Calculated properties

At the r2SCAN level, Sc5Ga2Te2 in Cmce shows a unit cell volume of 799.9 Å³ and a number of atoms in the cell of 36. At the PBEsol level, Mn2CrSn in #216 (remark: doubtful) shows a unit cell volume of 218.7 Å³ and a number of atoms in the cell of 16. At the r2SCAN+rVV10 level, La3H7 in #164 shows a volume of the conventional unit cell of 132.9 Å³, a number of atoms in the cell of 10 and a volume per atom of 13.29 Å³. At the PET-OMat-S (machine-learned potential) level, LaHf2Zr in #25 shows a unit cell volume (4 atoms) of 101.6 Å³.